Computed values

Ba2Pd3Sn4Bi [P-4m2]; r2SCAN; field gradient Vzz (Ba) -5.01 ×10²¹ V/m²; field gradient's asymmetry (Ba) 0.54; quadrupole coupling size (Ba) 28.6 MHz; highest NQR line (Ba) 15.0 MHz; field gradient Vzz (Bi) -43.4 ×10²¹ V/m²; field gradient's asymmetry (Bi) 0.00